DFT results

Crystal & Symmetry & Method & Result & expt. \\
\hline
ordered Ba$_{0.5}$Sr$_{0.5}$O & R$\bar{3}$m & DFT (r2SCAN) & net moment 0.0 μB per atom & - \\
Cs$_{2}$LuF$_{5}$ & Amm2 & PBE0 & volume 20 Å³ per atom & - \\
CuAlTe2 & I-42d & DFT (r2SCAN) & density 5.24 g/cm³; energy above competing phases -46 meV/atom; cohesive energy 3.43 eV/atom & density 5.5 g/cm³ (chalcopyrite) \\
La$_{3}$Re$_{2}$O$_{10}$ & C2/m & DFT (r2SCAN) & energy of formation -2.9 eV per atom & - \\